r2SCAN gives YCo$_2$Zn$_5$ [Immm, orthorhombic] a unit cell volume (16 atoms) of 251.7 Å³ and a volume per atom of 15.73 Å³.
r2SCAN gives ScMn2Pd9 [P4/mmm] a unit cell volume of 181.6 Å³ and a number of formula units Z of 1.
LDA gives TiMnTe$_8$ [P422, tetragonal] a unit cell volume (10 atoms) of 279.4 Å³.
PBEsol predicts that MgZr3Zn2NiAl2 [Amm2] has a unit cell volume of 304.8 Å³ and a number of formula units Z of 2.
r2SCAN gives HfZn [Pm-3m] a unit cell volume of 35.14 Å³ and a number of atoms in the cell of 2.
PET-MAD-S 1.6 (machine-learned potential) gives alpha-CsCl [Pm$\bar{3}$m, cubic] a unit cell volume (Z = 1) of 70.93 Å³ and a volume per atom of 35.46 Å³.
PBEsol predicts that SrSi$_2$ [Pnma, orthorhombic] has a unit cell volume of 589.1 Å³, a number of formula units Z of 8 and a volume per atom of 24.55 Å³.
PET-OMat-S (machine-learned potential) predicts that MgAg$_2$SiSe$_4$ [I$\bar{4}$2m, tetragonal] has a unit cell volume (16 atoms) of 413.2 Å³ and a volume per atom of 25.82 Å³.